CuNiY₆Ge₄ (space group P2/c, monoclinic), (0 1 0) surface / RPBE / ΔE_N (RPBE): -1.28 eV
OsAc₅S₄ (space group I4/m, tetragonal), (0 0 1) surface / RPBE / ΔE_N (RPBE): -0.87 eV
CoB (space group Cmcm), (111) surface, slab: large / RPBE / ΔE_N (RPBE): -0.02 eV / ΔE_O (RPBE): -0.16 eV / difference in energy of adsorption (N minus O) at the GGA-RPBE level: 0.14 eV